DFT results

ordered Cs0.5Rb0.5N3 (#97) was studied in r²SCAN, where its Cs 5p electron count per atom (filled states) equals 6.0, its occupied Cs 5p band center relative to the valence band maximum equals -6.93 eV, its Rb 4p electron count per atom (filled states) equals 6.0, its occupied Rb 4p band center relative to the valence band maximum equals -9.89 eV, its N 2p electron count per atom (filled states) equals 3.3 and its occupied N 2p band center relative to the valence band maximum equals -3.86 eV.